DFT results

Compound; Space group; Case; Functional; Result
HgHfO3; R-3c; -; DFT-r2SCAN; volume per atom 13.0 A^3/atom
orthorhombic PdS2; -; absolute temperature 300 K; r²SCAN+rVV10; "cubic anharmonicity of the forces at classical thermal amplitudes as a percentage of the harmonic term 15; four-phonon percentage of the total scattering rate of heat-carrying phonons 9; percentage contribution of tunneling to thermal conductivity 0.00"
trigonal Ca2VO3; P-3m1; -; DFT-r2SCAN; volume per atom 12.2 A^3/atom
trigonal BaIrPtO6; P312; +1% isotropic strain within the (0001) plane; DFT-HSE06; strain along the (0001) plane normal -1.147 %